DFT results

r2SCAN+U+rVV10 predicts that F$_{6}$MgNi [R$\bar{3}$m] has a nearest-neighbour Ni–F distance of 1.78 Å and a nearest-neighbour Mg–F distance of 2.04 Å.

DFT (r2SCAN) predicts that GdNiAl2 [Cmcm] has a nearest-neighbour Ni–Al distance of 2.44 Å and a nearest-neighbour Gd–Ni distance of 2.83 Å.

r2SCAN+rVV10 predicts that RbLuMnTe3 [Cmcm] has a nearest-neighbour Mn–Te distance of 2.68 Å, a nearest-neighbour Lu–Te distance of 3.04 Å and a nearest-neighbour Rb–Te distance of 3.65 Å.

DFT (r2SCAN) gives IrNi$_{8}$V$_{2}$ [C2/m] a nearest-neighbour V–Ni distance of 2.40 Å and a nearest-neighbour Ni–Ir distance of 2.50 Å.

DFT (r2SCAN) predicts that FeSi4As4 [P1] has a nearest-neighbour Fe–Si distance of 2.24 Å and a nearest-neighbour Si–As distance of 2.32 Å.

r2SCAN+rVV10 gives C10H8CoN8O2 [P-1] a nearest-neighbour C–H distance of 1.08 Å, a nearest-neighbour C–N distance of 1.16 Å, a nearest-neighbour O–N distance of 1.30 Å and a nearest-neighbour Co–N distance of 2.01 Å.

r2SCAN+rVV10 predicts that Br$_{6}$LiU [C2/c] has a nearest-neighbour U–Br distance of 2.69 Å and a nearest-neighbour Li–Br distance of 2.71 Å.

DFT (r2SCAN) gives SrRh2Zn2B [P4/mmm] a nearest-neighbour Rh–B distance of 2.07 Å, a nearest-neighbour Rh–Zn distance of 2.59 Å and a nearest-neighbour Sr–B distance of 2.89 Å.